DFT results

crystal	space group	method	remark	magnetic moment [μB/formula unit]
cubic CaCu₃Ga₂Sb₂O₁₂	Pn3̄	DFT-r2SCAN	-	3.0
orthorhombic dichromium phosphide	Pnnm	DFT-r2SCAN	the magnetic order is undecided	0.42